Computed values

| compound | symmetry | functional | remark | result |
|---|---|---|---|---|
| CaCdPb | P-62m | r2SCAN+SOC | The undoped crystal's own electrons and holes change the coefficient by 10 μV/K or more up to 10²⁰ per cm³ at 300 K, up to 10²¹ at 600 K and up to 10²¹ at 900 K, and the second set's often at heavier doping and lower temperature too. Those values, of which some even have their sign reversed, hang on the overlap, and on giving electrons and holes the same relaxation time. r2SCAN can close a real gap. HSE06 gives these bands no gap | relaxation-time-normalized electrical conductivity of the undoped crystal parallel to the a axis at 300 K 110 ×10¹⁸ per Ω m s; relaxation-time-normalized electrical conductivity of the undoped crystal parallel to the a axis at 600 K 100 ×10¹⁸ per Ω m s; relaxation-time-normalized electrical conductivity of the undoped crystal parallel to the a axis at 900 K 100 ×10¹⁸ per Ω m s; σc/τ (undoped, 300 K) 82 ×10¹⁸ per Ω m s; σc/τ (undoped, 600 K) 85 ×10¹⁸ per Ω m s; σc/τ (undoped, 900 K) 90 ×10¹⁸ per Ω m s |
| beta-ZrSi | Cmcm | r2SCAN+SOC | The undoped crystal's own electrons and holes change the coefficient by 10 μV/K or more up to 10²¹ per cm³ at 300 K, up to 10²¹ at 600 K and up to 10²¹ at 900 K, and the second set's often at heavier doping and lower temperature too. Those values, of which some even have their sign reversed, hang on the overlap, and on giving electrons and holes the same relaxation time. HSE06 gives these bands no gap | intrinsic conductivity per unit relaxation time (σ/τ) at T = 300 K 260 ×10¹⁸ per Ω m s; intrinsic conductivity per unit relaxation time (σ/τ) at T = 600 K 260 ×10¹⁸ per Ω m s; intrinsic conductivity per unit relaxation time (σ/τ) at T = 900 K 260 ×10¹⁸ per Ω m s |
| half-Heusler ScAuSn | - | r2SCAN+SOC | The undoped crystal's own electrons and holes change the coefficient by 10 μV/K or more up to 10¹⁹ per cm³ at 300 K, up to 10²⁰ at 600 K and up to 10²⁰ at 900 K, and the second set's often at heavier doping and lower temperature too. Those values, of which some even have their sign reversed, hang on the gap, and on giving electrons and holes the same relaxation time. r2SCAN usually makes a gap too narrow. HSE06 gives these bands a gap of 0.17 eV | intrinsic conductivity per unit relaxation time (σ/τ) at T = 300 K 0.55 ×10¹⁸ per Ω m s; intrinsic conductivity per unit relaxation time (σ/τ) at T = 600 K 3.4 ×10¹⁸ per Ω m s; intrinsic conductivity per unit relaxation time (σ/τ) at T = 900 K 8.0 ×10¹⁸ per Ω m s |
| trigonal CaMg2SbAs | P3m1, trigonal | HSE06+SOC | - | relaxation-time-normalized electrical conductivity of the undoped crystal parallel to the a axis at 900 K 0.0029 ×10¹⁸ per Ω m s; σc/τ (undoped, 900 K) 0.00097 ×10¹⁸ per Ω m s |
| hexagonal YPtAs | P63/mmc, hexagonal | r2SCAN+SOC | The undoped crystal's own electrons and holes change the coefficient by 10 μV/K or more up to 10²¹ per cm³ at 300 K, up to 10²¹ at 600 K and up to 10²¹ at 900 K, and the second set's often at heavier doping and lower temperature too. Those values, of which some even have their sign reversed, hang on the overlap, and on giving electrons and holes the same relaxation time. r2SCAN can close a real gap | intrinsic conductivity per unit relaxation time (σ/τ) at T = 300 K 180 ×10¹⁸ per Ω m s; intrinsic conductivity per unit relaxation time (σ/τ) at T = 600 K 170 ×10¹⁸ per Ω m s; intrinsic conductivity per unit relaxation time (σ/τ) at T = 900 K 170 ×10¹⁸ per Ω m s |
| tetragonal NaZnP | P4/nmm, tetragonal | r2SCAN+SOC | The undoped crystal's own electrons and holes change the coefficient by 10 μV/K or more up to 10¹⁸ per cm³ at 900 K, and the second set's often at heavier doping and lower temperature too. Those values hang on the gap, and on giving electrons and holes the same relaxation time. r2SCAN usually makes a gap too narrow. HSE06 gives these bands a gap of 1.75 eV | relaxation-time-normalized electrical conductivity of the undoped crystal parallel to the a axis at 600 K 0.00014 ×10¹⁸ per Ω m s; relaxation-time-normalized electrical conductivity of the undoped crystal parallel to the a axis at 900 K 0.013 ×10¹⁸ per Ω m s; σc/τ (undoped, 600 K) 7e-06 ×10¹⁸ per Ω m s; σc/τ (undoped, 900 K) 0.00048 ×10¹⁸ per Ω m s |
| BaPdTe | I41md | r2SCAN+SOC | The undoped crystal's own electrons and holes change the coefficient by 10 μV/K or more up to 10¹⁸ per cm³ at 600 K and up to 10¹⁹ at 900 K, and the second set's often at heavier doping and lower temperature too. Those values hang on the gap, and on giving electrons and holes the same relaxation time. r2SCAN usually makes a gap too narrow. HSE06 gives these bands a gap of 1.08 eV | intrinsic conductivity per unit relaxation time (σ/τ) at T = 600 K 0.029 ×10¹⁸ per Ω m s; intrinsic conductivity per unit relaxation time (σ/τ) at T = 900 K 0.45 ×10¹⁸ per Ω m s |
| cubic K4CaU3O12 | Im-3m, cubic | r2SCAN+SOC | - | intrinsic conductivity per unit relaxation time (σ/τ) at T = 900 K 0.00024 ×10¹⁸ per Ω m s |
| monoclinic Ba2SnTe2S2 | P21/m, monoclinic | r2SCAN+SOC | The undoped crystal's own electrons and holes change the coefficient by 10 μV/K or more up to 10¹⁸ per cm³ at 900 K, and the second set's often at heavier doping and lower temperature too. Those values hang on the gap, and on giving electrons and holes the same relaxation time. r2SCAN usually makes a gap too narrow. HSE06 gives these bands a gap of 1.30 eV | intrinsic conductivity per unit relaxation time (σ/τ) at T = 600 K 0.00053 ×10¹⁸ per Ω m s; intrinsic conductivity per unit relaxation time (σ/τ) at T = 900 K 0.020 ×10¹⁸ per Ω m s |
| rhombohedral Bi3SbTe6 | R-3m, rhombohedral | HSE06+SOC | - | relaxation-time-normalized electrical conductivity of the undoped crystal parallel to the a axis at 300 K 0.40 ×10¹⁸ per Ω m s; relaxation-time-normalized electrical conductivity of the undoped crystal parallel to the a axis at 600 K 3.4 ×10¹⁸ per Ω m s; relaxation-time-normalized electrical conductivity of the undoped crystal parallel to the a axis at 900 K 8.1 ×10¹⁸ per Ω m s; σc/τ (undoped, 300 K) 0.10 ×10¹⁸ per Ω m s; σc/τ (undoped, 600 K) 0.80 ×10¹⁸ per Ω m s; σc/τ (undoped, 900 K) 2.0 ×10¹⁸ per Ω m s |
| cubic In2Sn2O7 | Fd-3m, cubic | r2SCAN+SOC | The undoped crystal's own electrons and holes change the coefficient by 10 μV/K or more up to 10¹⁸ per cm³ at 900 K, and the second set's often at heavier doping and lower temperature too. Those values hang on the gap, and on giving electrons and holes the same relaxation time. r2SCAN usually makes a gap too narrow. HSE06 gives these bands a gap of 1.96 eV | intrinsic conductivity per unit relaxation time (σ/τ) at T = 600 K 0.00024 ×10¹⁸ per Ω m s; intrinsic conductivity per unit relaxation time (σ/τ) at T = 900 K 0.015 ×10¹⁸ per Ω m s |
| HgGa4As4Se | R3m | r2SCAN+SOC | The undoped crystal's own electrons and holes change the coefficient by 10 μV/K or more up to 10¹⁸ per cm³ at 600 K and up to 10¹⁹ at 900 K, and the second set's often at heavier doping and lower temperature too. Those values, of which some even have their sign reversed, hang on the gap, and on giving electrons and holes the same relaxation time. r2SCAN usually makes a gap too narrow. HSE06 gives these bands a gap of 0.90 eV | intrinsic conductivity per unit relaxation time (σ/τ) at T = 300 K 7.9e-05 ×10¹⁸ per Ω m s; intrinsic conductivity per unit relaxation time (σ/τ) at T = 600 K 0.025 ×10¹⁸ per Ω m s; intrinsic conductivity per unit relaxation time (σ/τ) at T = 900 K 0.21 ×10¹⁸ per Ω m s |
| orthorhombic ZrNiSi | Pnma, orthorhombic | r2SCAN+SOC | The undoped crystal's own electrons and holes change the coefficient by 10 μV/K or more up to 10²¹ per cm³ at 300 K, up to 10²¹ at 600 K and up to 10²¹ at 900 K, and the second set's often at heavier doping and lower temperature too. Those values, of which some even have their sign reversed, hang on the overlap, and on giving electrons and holes the same relaxation time. HSE06 gives these bands no gap | relaxation-time-normalized electrical conductivity of the undoped crystal parallel to the a axis at 300 K 20 ×10¹⁸ per Ω m s; relaxation-time-normalized electrical conductivity of the undoped crystal parallel to the a axis at 600 K 25 ×10¹⁸ per Ω m s; relaxation-time-normalized electrical conductivity of the undoped crystal parallel to the a axis at 900 K 30 ×10¹⁸ per Ω m s; undoped conductivity σ along lattice vector b divided by scattering time τ at 300 K 35 ×10¹⁸ per Ω m s; undoped conductivity σ along lattice vector b divided by scattering time τ at 600 K 42 ×10¹⁸ per Ω m s; undoped conductivity σ along lattice vector b divided by scattering time τ at 900 K 52 ×10¹⁸ per Ω m s |
| MgIn2Se2S2 | R-3m | r2SCAN+SOC | - | intrinsic conductivity per unit relaxation time (σ/τ) at T = 900 K 0.00048 ×10¹⁸ per Ω m s |
| orthorhombic Cs3AuGe4 | Pmmn, orthorhombic | r2SCAN+SOC | The undoped crystal's own electrons and holes change the coefficient by 10 μV/K or more up to 10¹⁸ per cm³ at 900 K, and the second set's often at heavier doping and lower temperature too. Those values hang on the gap, and on giving electrons and holes the same relaxation time. r2SCAN usually makes a gap too narrow. HSE06 gives these bands a gap of 1.24 eV | intrinsic conductivity per unit relaxation time (σ/τ) at T = 600 K 0.00095 ×10¹⁸ per Ω m s; intrinsic conductivity per unit relaxation time (σ/τ) at T = 900 K 0.040 ×10¹⁸ per Ω m s |
| cubic Zr3N4 | - | HSE06+SOC | - | intrinsic conductivity per unit relaxation time (σ/τ) at T = 900 K 0.00061 ×10¹⁸ per Ω m s |
| PrAgPb | P63mc | HSE06 | - | intrinsic conductivity per unit relaxation time (σ/τ) at T = 300 K 56 ×10¹⁸ per Ω m s; intrinsic conductivity per unit relaxation time (σ/τ) at T = 600 K 56 ×10¹⁸ per Ω m s; intrinsic conductivity per unit relaxation time (σ/τ) at T = 900 K 58 ×10¹⁸ per Ω m s |
| monoclinic AgAuO2 | P21/c, monoclinic | HSE06+SOC | - | undoped electrical conductivity over relaxation time along the best-conducting direction at 900 K 0.00016 ×10¹⁸ per Ω m s; undoped σ/τ along the second-best conducting axis at 900 K 0.00011 ×10¹⁸ per Ω m s; undoped electrical conductivity normalised by relaxation time τ (third principal axis, 900 K) 6.6e-05 ×10¹⁸ per Ω m s |
| rhombohedral GeP2Se6 | R3, rhombohedral | r2SCAN+SOC | The undoped crystal's own electrons and holes change the coefficient by 10 μV/K or more up to 10¹⁸ per cm³ at 600 K and up to 10²⁰ at 900 K, and the second set's often at heavier doping and lower temperature too. Those values, of which some even have their sign reversed, hang on the gap, and on giving electrons and holes the same relaxation time. r2SCAN usually makes a gap too narrow. HSE06 gives these bands a gap of 1.01 eV | intrinsic conductivity per unit relaxation time (σ/τ) at T = 600 K 0.032 ×10¹⁸ per Ω m s; intrinsic conductivity per unit relaxation time (σ/τ) at T = 900 K 0.33 ×10¹⁸ per Ω m s |
| rhombohedral AgRhS2 | R-3m, rhombohedral | r2SCAN+SOC | The undoped crystal's own electrons and holes change the coefficient by 10 μV/K or more up to 10¹⁸ per cm³ at 600 K and up to 10¹⁹ at 900 K, and the second set's often at heavier doping and lower temperature too. Those values, of which some even have their sign reversed, hang on the gap, and on giving electrons and holes the same relaxation time. r2SCAN usually makes a gap too narrow. HSE06 gives these bands a gap of 1.64 eV | relaxation-time-normalized electrical conductivity of the undoped crystal parallel to the a axis at 600 K 0.0042 ×10¹⁸ per Ω m s; relaxation-time-normalized electrical conductivity of the undoped crystal parallel to the a axis at 900 K 0.14 ×10¹⁸ per Ω m s; σc/τ (undoped, 600 K) 0.0053 ×10¹⁸ per Ω m s; σc/τ (undoped, 900 K) 0.17 ×10¹⁸ per Ω m s |
| orthorhombic SrAg2SiSe4 | I222, orthorhombic | r2SCAN+SOC | The undoped crystal's own electrons and holes change the coefficient by 10 μV/K or more up to 10¹⁸ per cm³ at 900 K, and the second set's often at heavier doping and lower temperature too. Those values hang on the gap, and on giving electrons and holes the same relaxation time. r2SCAN usually makes a gap too narrow. HSE06 gives these bands a gap of 0.97 eV | intrinsic conductivity per unit relaxation time (σ/τ) at T = 300 K 2.5e-05 ×10¹⁸ per Ω m s; intrinsic conductivity per unit relaxation time (σ/τ) at T = 600 K 0.013 ×10¹⁸ per Ω m s; intrinsic conductivity per unit relaxation time (σ/τ) at T = 900 K 0.13 ×10¹⁸ per Ω m s |
| orthorhombic PdSnS | Pca21, orthorhombic | HSE06+SOC | - | σc/τ (undoped, 300 K) 0.0048 ×10¹⁸ per Ω m s; σc/τ (undoped, 600 K) 0.40 ×10¹⁸ per Ω m s; σc/τ (undoped, 900 K) 2.3 ×10¹⁸ per Ω m s |
| tetragonal CuIn2AsTe2 | I-4m2, tetragonal | r2SCAN+SOC | The undoped crystal's own electrons and holes change the coefficient by 10 μV/K or more up to 10¹⁹ per cm³ at 300 K, up to 10¹⁹ at 600 K and up to 10²⁰ at 900 K, and the second set's often at heavier doping and lower temperature too. Those values, of which some even have their sign reversed, hang on the gap, and on giving electrons and holes the same relaxation time. r2SCAN usually makes a gap too narrow. HSE06 gives these bands a gap of 0.44 eV | relaxation-time-normalized electrical conductivity of the undoped crystal parallel to the a axis at 300 K 0.28 ×10¹⁸ per Ω m s; relaxation-time-normalized electrical conductivity of the undoped crystal parallel to the a axis at 600 K 0.86 ×10¹⁸ per Ω m s; relaxation-time-normalized electrical conductivity of the undoped crystal parallel to the a axis at 900 K 1.8 ×10¹⁸ per Ω m s; σc/τ (undoped, 600 K) 0.83 ×10¹⁸ per Ω m s; σc/τ (undoped, 900 K) 1.7 ×10¹⁸ per Ω m s |